{"compound": "a-Cu₄₄Zr₂₉Ni₁₆B₁₁", "method": "r²SCAN", "remark": "a learned potential made the glass; this method failed its lab check", "total thermal conductivity at 300 K [W/(m·K)]": 4.78, "thermal conductivity (electronic, 300 K) [W/(m·K)]": 4.08, "κph at 300 K [W/(m·K)]": 0.70}
{"compound": "melt-quenched amorphous Ta₇₅N₂₅", "method": "r²SCAN", "remark": "a learned potential made the glass; some cells are partly ordered; this method failed its lab check", "total thermal conductivity at 300 K [W/(m·K)]": 4.17, "thermal conductivity (electronic, 300 K) [W/(m·K)]": 3.67, "κph at 300 K [W/(m·K)]": 0.50}